Simulation summary

| crystal | symmetry | functional | Ru-site Vzz [×10²¹ V/m²] | (Vxx − Vyy)/Vzz at the Ru site | absolute value of eQV_zz/h at the ruthenium nucleus [MHz] | highest-frequency Ru NQR line [MHz] | O-site Vzz [×10²¹ V/m²] | (Vxx − Vyy)/Vzz at the O site |
|---|---|---|---|---|---|---|---|---|
| C10H17Cl5ORuS2 | P-1 | r2SCAN+rVV10 | 3.24 | 0.89 | 36.0 | 9.69 | 0.66 | 0.10 |